formula  symmetry  system  method  mobility of electrons at 600 K by AMSET [cm²/(V s)]  mobility of electrons at 600 K by AMSET along the second-best axis [cm²/(V s)]  share of polar phonons in the pure crystal's scattering of electrons at 600 K [%]  rate at which polar phonons scatter electrons in the pure crystal at 600 K [per ps]  mobility with 10¹⁹ electrons per cm³ at 600 K by AMSET [cm²/(V s)]  conductivity with 10¹⁹ electrons per cm³ at 600 K by AMSET [S/cm]
SnGeSe2  P21/c  temperature: 600, bands: hse06, carriers: electrons, doping: 19  AMSET without the carriers' screening of phonons (r²SCAN's bands fitted to HSE06's, with spin-orbit coupling)  65  67  91  82.4  60  96